First-principles data

According to r2SCAN + SOC, tetragonal Ba3Si4 (P4_2/mnm, #136) (remark: The undoped crystal's own electrons and holes change the coefficient by 10 μV/K or more up to 10¹⁹ per cm³ at 300 K, up to 10²⁰ at 600 K and up to 10²¹ at 900 K, and the second set's often at heavier doping and lower temperature too. Those values, of which some even have their sign reversed, hang on the gap, and on giving electrons and holes the same relaxation time. r2SCAN usually makes a gap too narrow. HSE06 gives these bands a gap of 0.33 eV) has an intrinsic Saa(300 K) of -46 uV/K, an intrinsic Saa(600 K) of -96 uV/K, an intrinsic Saa(900 K) of -140 uV/K, an intrinsic Seebeck coefficient along the c axis at room temperature of -182 uV/K, an intrinsic Seebeck coefficient along the c axis at 600 K of -88 uV/K and an intrinsic Seebeck coefficient along the c axis at 900 K of -88 uV/K. According to r2SCAN+rVV10, TlPHSe3 (C2/m) has an average electron effective mass of 0.33 m_0. At the PBEsol level, tetragonal U4Te3O4 (I4/mmm, #139) (+1.5% uniaxial strain parallel to [001]) shows a volume per atom of 19.0 A^3/atom. At the PET-OMAD-S (machine-learned potential) level, stannite-type Cu2ZnGeTe4 shows an E_form of -0.13 eV/atom. At the r2SCAN with HSE06 band edges level, a sulfur substitutional on fluorine (SF) in monoclinic strontium aluminum fluoride (SrAlF5) (P2_1/c, #14) (reduced coordinates (0.22, 0.61, 0.85), position 4e) (remark: further charges may be stable) shows a zero-phonon line for hole capture in charge state -1 of 5.40 eV, a dFC (hole capture, initial charge state -1) of 1.53 eV, an average phonon energy ⟨ħω⟩ for hole trapping at a defect of charge -1 of 50 meV, a lower limit on the Huang–Rhys factor for hole capture by a center of charge -1 of 30.3, a classical hole capture barrier from the configuration coordinate diagram (initial charge -1) of 2.46 eV and a luminescence band maximum for radiative capture of a hole by the defect with charge -1 of 3.87 eV. According to r2SCAN+rVV10 shifted to the HSE06 gap, monoclinic C15H11Br2MnN3 (C2/c, #15) has an index of refraction at 589 nm for light polarized 56° from the c-axis of 1.62, a real part of the refractive index for E ∥ b at 589 nm of 2.02 and a principal refractive index at 589 nm (18° from a) of 2.06. At the r2SCAN level, Ag4ZnPd3O8 (C2/m) shows an Ag 4d orbital occupancy per atom of 9.7, an occupied Ag 4d band centre relative to EF of -4.37 eV, a Zn 3d orbital occupancy per atom of 9.9, an occupied Zn 3d band centre relative to EF of -5.85 eV, a Pd 4d orbital occupancy per atom of 8.1 and an occupied Pd 4d band centre relative to EF of -4.43 eV. At the HSE06 level, a silicon–strontium defect pair (SiLa–SrLa) in A-lanthanum oxide shows a pairing energy (energy released on pairing) for Fermi level in the middle of the gap of 0.31 eV, a pairing energy (energy released on pairing) for Fermi level at the conduction band minimum of 0.03 eV and a pairing energy (energy released on pairing) for neutral pair from neutral constituents of 4.57 eV. At the r2SCAN+rVV10 level, tetragonal CH3LaO7S (P4_3, #78) shows a linear pressure coefficient of Eg of 30.0 meV/GPa, a calculated slope of Eg versus the natural logarithm of volume of -1.39 eV, a calculated slope of the minimum direct gap vs. ln(V/V0) of -1.39 eV and a bulk modulus under hydrostatic loading of 46.4 GPa. According to HSE06 + SOC, holes in monoclinic Zn2Ge3O8 (C2/m, #12) has a Seebeck coefficient S at T = 900 K and doping concentration 1e+18 cm⁻³ of 772 uV/K, a Seebeck coefficient S at T = 900 K and doping concentration 1e+19 cm⁻³ of 574 uV/K, a Seebeck coefficient S at T = 900 K and doping concentration 1e+20 cm⁻³ of 376 uV/K and a Seebeck coefficient S at T = 900 K and doping concentration 1e+21 cm⁻³ of 184 uV/K. At the r2SCAN+rVV10 level, triclinic C5H10N2O8Zn (P-1, #2) shows a calculated minimum direct band gap of 4.07 eV. At the r2SCAN level, tetragonal Sr2MgZn3Si4 (P-4m2, #115) shows a calculated E_gap of 0.00 eV. According to r2SCAN+rVV10, monoclinic sodium tellurate dihydrate (Na2H4TeO6) (C2/c, #15) has a calculated smallest direct gap including spin–orbit coupling (SOC) of 3.72 eV. According to r2SCAN+rVV10, monoclinic Sn4S2OSe3Te2 (Pm, #6) has an a of 6.469 Å, a cell parameter along the b axis of 3.779 Å, a D_calc of 5.681 g/cm^3, an average nearest-neighbour interatomic distance of 2.571 Å, a ∠(a, c) of the conventional cell of 90.68 degrees and a distance from sulfur to the closest atom in its first coordination shell of 2.585 Å. According to r2SCAN+rVV10, inverse perovskite Ba3SiO has a bulk modulus B of 33 GPa. According to r2SCAN, orthorhombic LaAgAu (Pmma, #51) has an electric field gradient (EFG) Vzz at lanthanum nuclei of 4.27 ×10²¹ V/m², an asymmetry parameter η of the La EFG tensor of 0.42, an absolute value of eQV_zz/h at the lanthanum nucleus of 21.3 MHz, a highest La NQR frequency of 4.48 MHz, an electric field gradient (EFG) Vzz at silver nuclei of 11.7 ×10²¹ V/m² and an asymmetry parameter η of the Ag EFG tensor of 0.35. According to SevenNet-l3i5 (machine-learned potential), ScAgCuIn (F-43m) has an E_form of -0.30 eV/atom. At the PBEsol+DMFT level, hexagonal molybdenum dinitride (MoN2) (P6_3/mmc, #194) shows a largest screened d-shell local moment in the paramagnetic phase of 0.053 μ_B and a maximum instantaneous local moment of a d shell of 1.666 μ_B. According to r2SCAN+D3, dreyerite (bismuth vanadate) has an aggregate shear modulus of 37.9 GPa, an E (polycrystalline average) of 104 GPa, an isotropic Poisson's ratio of 0.366, a stiffness matrix element C11 of 216 GPa, a stiffness matrix element C12 of 47.4 GPa and a stiffness matrix element C13 of 92.7 GPa. At the r2SCAN level, tetragonal MgPt5Si (P4/mmm, #123) shows a plasma energy ħω_p of 5.32 eV, a root mean square (RMS) electron velocity on the Fermi surface of 5.31 ×10⁵ m/s, a figure of merit ρ0λ of 10.3 ×10⁻¹⁶ Ω m², an ωp,min of 5.22 eV, a plasma frequency along the direction where it is highest of 5.37 eV and a best-axis ρλ of 10.1 ×10⁻¹⁶ Ω m². According to r2SCAN, hexagonal Ba5Ru2O9Br2 (P6_3/mmc, #194) has an effective mass of conduction electrons within the a–b plane of 2.6 m_0. According to r2SCAN+rVV10, monoclinic K2Ca3Br8 (C2/m, #12) has an electric field gradient (EFG) Vzz at potassium nuclei of -0.91 ×10²¹ V/m², an asymmetry parameter η of the K EFG tensor of 0.05, an absolute value of eQV_zz/h at the potassium nucleus of 1.33 MHz and a highest K NQR frequency of 0.667 MHz. At the HSE06 level, the (103) surface of Sc2S3 (Fddd) (ending in Sc2S3 over Sc2S3, from the bulk band edges) shows a surface ionisation energy of 6.13 eV. At the r2SCAN+rVV10 level, orthorhombic InSi2P (Pmn2_1, #31) shows a D_calc of 3.73 g/cm^3, a decomposition energy (negative if stable) of 42 meV atom⁻¹ and a cohesive energy of the solid of 4.09 eV/atom. According to r2SCAN + SOC, holes in monoclinic BaSnV2O8 (C2/m, #12) has a Seebeck coefficient S at T = 600 K and doping concentration 1e+18 cm⁻³ of 748 uV/K, a Seebeck coefficient S at T = 600 K and doping concentration 1e+19 cm⁻³ of 550 uV/K, a Seebeck coefficient S at T = 600 K and doping concentration 1e+20 cm⁻³ of 353 uV/K and a Seebeck coefficient S at T = 600 K and doping concentration 1e+21 cm⁻³ of 167 uV/K. At the SevenNet-l3i5+D3(BJ) (machine-learned potential) level, SICl (P1) (on the lattice of SeICl) shows a min. optical phonon freq. at Γ (imag. as negative) of 34.92 cm⁻¹. At the HSE06 + SOC level, holes in cubic strontium stannate shows a Seebeck coefficient S at room temperature and doping concentration 1e+18 cm⁻³ of 714 uV/K, a Seebeck coefficient S at room temperature and doping concentration 1e+19 cm⁻³ of 516 uV/K, a Seebeck coefficient S at room temperature and doping concentration 1e+20 cm⁻³ of 321 uV/K and a Seebeck coefficient S at room temperature and doping concentration 1e+21 cm⁻³ of 142 uV/K. At the r2SCAN+rVV10 level, triclinic C11H15BF2 (P-1, #2) shows a bulk modulus B of 13 GPa. At the HSE06 level, orthorhombic SrBeZr2N4 (Cmcm, #63) shows a calculated E_gap of 1.47 eV. According to r2SCAN, orthorhombic ScHfCo2Al4 (Amm2, #38) has a C11 of 188 GPa, a C12 of 120 GPa, a C13 of 86.2 GPa, a C22 of 207 GPa, a C23 of 80.3 GPa and a C33 of 214 GPa. According to BLYP, CeRhIn5 (P4/mmm) has a volume per atom of 25.9 A^3/atom. According to PBEsol+DMFT, monoclinic chromium vanadate (CrVO4) (C2/m, #12) (in the unit cell of NiVO4) has a largest screened d-shell local moment in the paramagnetic phase of 2.807 μ_B and a maximum instantaneous local moment of a d shell of 2.990 μ_B.